Calculated properties

| compound | space group | method | imaginary part of the interband dielectric function at 0.5 eV | imaginary part of the interband dielectric function at 0.75 eV | imaginary part of the interband dielectric function at 1 eV | imaginary part of the interband dielectric function at 1.25 eV | imaginary part of the interband dielectric function at 1.5 eV | imaginary part of the interband dielectric function at 2 eV |
|---|---|---|---|---|---|---|---|---|
| Ti2Rh9Sn | P4/mmm, no. 123 | DFT (r2SCAN) | 71 | 62 | 66 | 54 | 44 | 36 |